formula & space group & theory & result & expt. \\
\hline
Ca3YIn2 & Pmc21, no. 26 & DFT-r2SCAN & modulus of elasticity in shear 22.3 GPa; elastic modulus 55.5 GPa; Poisson's ratio ν 0.25; ρ 3.93 g/cc; inverse volume compressibility 36.0 GPa; elastic anisotropy index Aᵁ 0.35 & - \\
V4AlC3 MAX phase & P63/mmc, no. 194 & DFT-r2SCAN & modulus of elasticity in shear 178 GPa; elastic modulus 425 GPa; Poisson's ratio ν 0.19; ρ 5.33 g/cc; inverse volume compressibility 232 GPa; elastic anisotropy index Aᵁ 0.02 & density 5.16 g/cm³ (theoretical density from lattice parameters) \\
Ge2Si & P42/ncm, no. 138 & r²SCAN+rVV10 & modulus of elasticity in shear 51 GPa; elastic modulus 125 GPa & - \\
SrBiMnFeO6 & R3, no. 146 & r²SCAN+U & modulus of elasticity in shear 83.1 GPa; elastic modulus 212 GPa; Poisson's ratio ν 0.27; ρ 7.15 g/cc; inverse volume compressibility 154 GPa; elastic anisotropy index Aᵁ 0.21 & - \\
η-AuSn4 & Ccce, no. 68 & DFT-r2SCAN & modulus of elasticity in shear 14 GPa; elastic modulus 40 GPa & AuSn4 (phase not stated): Young's modulus 71.1 GPa (polycrystal, resonance) \\
BaPt4Si4 & I4/m, no. 87 & DFT-r2SCAN & modulus of elasticity in shear 49.3 GPa; elastic modulus 132 GPa; Poisson's ratio ν 0.34; ρ 10.3 g/cc; inverse volume compressibility 131 GPa; elastic anisotropy index Aᵁ 0.76 & - \\
InAlN2 & Pna21, no. 33 & DFT-r2SCAN & modulus of elasticity in shear 89.6 GPa; elastic modulus 230 GPa; Poisson's ratio ν 0.28; ρ 5.54 g/cc; inverse volume compressibility 174 GPa; elastic anisotropy index Aᵁ 0.08 & - \\
CaCu2Al3 & Cmcm, no. 63 & DFT-r2SCAN & modulus of elasticity in shear 50.3 GPa; elastic modulus 124 GPa; Poisson's ratio ν 0.24; ρ 3.93 g/cc; inverse volume compressibility 75.5 GPa; elastic anisotropy index Aᵁ 0.74 & - \\